First-principles data

VTlF₆ (R3̄m, rhombohedral) was studied in DFT (r2SCAN), where its unit cell volume (hexagonal axes) equals 369.7 Å³ and its number of atoms in the cell equals 24.

Within EAM (force field), PbTi₅ (Cmmm, orthorhombic) (remark: doubtful: it relaxed to a cell whose proportions differ from the given one's by over 8%) is found to have a unit cell volume (12 atoms) of 249.2 Å³.

Ni₂Ir₃Fe (P3m1, trigonal) was studied in DFT (PBEsol), where its unit cell volume (Z = 1) equals 74.55 Å³ and its volume per atom equals 12.42 Å³.

Ga₂V₂Ta (C2/m, monoclinic) was studied in DFT (r2SCAN), where its unit cell volume equals 148.1 Å³ and its number of formula units Z equals 2.